Calculated properties

Calculations on LaAuGe (I41md) with DFT (r2SCAN) yield a formation energy of -0.94 eV per atom.
Calculations on CaRe2O6 (P21/c) with DFT (r2SCAN) yield a formation energy of -2.08 eV per atom.
With r²SCAN+U, we obtain for LiCrSi2O6 (C2/c) a formation energy of -2.85 eV per atom.
With r²SCAN+U, we obtain for Sr2AgFeO6 (I4/m) a formation energy of -1.75 eV per atom.
Calculations on FeB2 (P6/mmm) with DFT (r2SCAN) yield a formation energy of 0.07 eV per atom.
Calculations on WGeAs (C2/m) with r²SCAN+rVV10 yield a formation energy of -0.03 eV per atom.
With DFT (r2SCAN), we obtain for MoRuZn (P4/mmm) a formation energy of -0.02 eV per atom.
With hybrid DFT (HSE06), we obtain for LiAlF4 (C2/c) a formation energy of -3.53 eV per atom.
With DFT (r2SCAN), we obtain for Ag2RuNbO6 (R3) a formation energy of -1.42 eV per atom.
With DFT (r2SCAN), we obtain for Li4Cu2SbAs (P-4m2) a formation energy of -0.50 eV per atom.
Calculations on beta-Li3TaO4 with hybrid DFT (HSE06) yield a formation energy of -2.58 eV per atom.
Calculations on ThOs3Si2 (P6/mmm) with DFT (r2SCAN) yield a formation energy of -0.54 eV per atom.
Calculations on CaAu6P2 (I4/mmm) with r²SCAN+rVV10 yield a formation energy of -0.25 eV per atom.
With DFT (LDA), we obtain for Cs2GeF6 (Fm-3m) a formation energy of -3.04 eV per atom.
With DFT (PBE), we obtain for RhIrAl2 (P4/mmm) a formation energy of -0.98 eV per atom.
With DFT (PBE), we obtain for ordered Cd0.25Hg0.75S (Cm) (remark: doubtful: it includes the strain energy of another functional's geometry) a formation energy of -0.26 eV per atom.
Calculations on Hf3Co7B2 (R-3m) with DFT (PBE) yield a formation energy of -0.49 eV per atom.
Calculations on Cr2MoO9 (Cmmm) with DFT (PBE) yield a formation energy of -1.40 eV per atom.
With DFT (PBE), we obtain for RbAlO2 (Pna2_1) a formation energy of -2.51 eV per atom.
With DFT (PBEsol), we obtain for ordered Cd0.5Zn0.5S0.5Se0.5 (R3m) a formation energy of -0.65 eV per atom.
In the lab, CrSi2 (P6222) shows a formation enthalpy of -100.5 kJ/mol (hexagonal, 298 K). With DFT (LDA), we obtain for C40 CrSi2 (P6222) (remark: doubtful: it includes the strain energy of another functional's geometry) a formation energy of -0.45 eV per atom.
With DFT (r2SCAN), we obtain for GdTa4C5 (C2/m) a formation energy of -0.60 eV per atom.
With DFT (LDA), we obtain for CaTl3 (Pm-3m) a formation energy of -0.33 eV per atom.
Calculations on BPH3F5 (R3m) with r²SCAN+D4 yield a formation energy of -1.91 eV per atom.
With r²SCAN+rVV10, we obtain for Ba7PbCl16 (Pmmm) a formation energy of -2.81 eV per atom.
With DFT (r2SCAN), we obtain for GdCrRu4Si3 (P4/nmm) a formation energy of -0.71 eV per atom.
Calculations on HfNiTi2Si4 (P4/mmm) with WC (remark: doubtful: it includes the strain energy of another functional's geometry) yield a formation energy of -0.49 eV per atom.
With r²SCAN+rVV10, we obtain for Ag2BaSnTe4 (I222) a formation energy of -0.63 eV per atom.
With hybrid DFT (HSE06), we obtain for KBBF (KBe2(BO3)F2) a formation energy of -2.95 eV per atom.
Calculations on NbBeH7 (I4/mmm) with DFT (r2SCAN) yield a formation energy of 0.03 eV per atom.
With DFT (r2SCAN), we obtain for ZrNi2Si2 (I4/mmm) (remark: doubtful: it includes the strain energy of another functional's geometry) a formation energy of -0.85 eV per atom.
Calculations on IrCoAl2 (P4/mmm) with MACE-MPA-0 (machine-learned potential) yield a formation energy of -0.77 eV per atom.